Computed values

La-Al-Sn compound La3Al4Sn2 (P-62m) | r2SCAN | La-5d N(E_F) per eV per La atom: 0.44 | La-4f N(E_F) per eV per La atom: 0.048 | Al-3p N(E_F) per eV per Al atom: 0.11 | Sn-5s N(E_F) per eV per Sn atom: 0.009 | Sn-5p N(E_F) per eV per Sn atom: 0.062
AlGaSb2 (P-4m2) | r2SCAN | mass per unit volume: 4.843 g/cm^3 | average distance from each atom to its closest neighbor: 2.664 Å | mean Ga–neighbor distance (4 nearest neighbors): 2.662 Å | mean Al–neighbor distance (4 nearest neighbors): 2.670 Å
manganese hafnium tin oxide MnHfSnO6 (P4_2nm), temperature: 300 K | r2SCAN+U | frequency ω at which the normalized cumulative κ_L of 100 nm grains reaches 50%: 97 1/cm | frequency ω at which the normalized cumulative κ_L of 100 nm grains reaches 90%: 245 1/cm
tetragonal VLaO4 | TASK | calculated TASK band gap indirectness (E_dir − E_g): 0.06 eV
CuTb3SiS7 (P6_3) | r2SCAN | energy separation ΔE to the next valence band: 0.00 eV
Mg2PtCu (P4/mmm) | HSE06 (remark: without LO-TO splitting) | highest phonon wavenumber at q = 0 (without LO–TO splitting): 303 1/cm
InLaCN2O2 (P3m1), using the LaYCN2O2 cell parameters | LDA | calculated energy gap: 1.89 eV
Ba-Sr-Au-Bi compound BaSrAuBi (F-43m) | PBEsol | bulk modulus B: 38 GPa
Mn4P6ON12 (I-43m) | r2SCAN and HSE06 | ε_∞: 4.02 | ε_ionic: 4.50 | refractive index: 2.00 | birefringence magnitude: 0.000 | sub-gap reflectivity R: 0.112 | electronic polarisability: 32.3 Å³ per formula unit
niobium titanium carbide NbTi2C2 (R-3m) | PET-OMAD-S (machine-learned potential) (remark: without LO-TO splitting) | highest phonon wavenumber at q = 0 (without LO–TO splitting): 633 1/cm
3R-WSe2 (R3m), electrons | HSE06 + spin-orbit coupling | thermoelectric power at 300 K and a carrier density of 1e+18 cm⁻³: -488 μV K⁻¹ | thermoelectric power at 300 K and a carrier density of 1e+19 cm⁻³: -293 μV K⁻¹ | thermoelectric power at 300 K and a carrier density of 1e+20 cm⁻³: -122 μV K⁻¹ | thermoelectric power at 300 K and a carrier density of 1e+21 cm⁻³: -67 μV K⁻¹
Rh-Pt-Zn compound RhPt2Zn4 (I4/mmm), neutral Rh monovacancy (V(Rh)), simulation box of 28 atoms | r2SCAN | mean density of states in a window of roughly ±0.4 eV centred on E_F: 0.331 states/eV per atom
tantalum palladium sulfide Ta2Pd3S8 (Pbam) | HSE06 | calculated direct band gap: 1.55 eV | calculated band gap with SOC: 1.45 eV
Fe2DySiC (Cmcm) | r2SCAN | D(E_F): 0.35 per eV per atom
Ti2Pt2GaSb (I-42d) | r2SCAN (remark: without LO-TO splitting) | highest phonon wavenumber at q = 0 (without LO–TO splitting): 286 1/cm
ThGeO4 (I41/amd) | HSE06 | calculated energy gap: 5.77 eV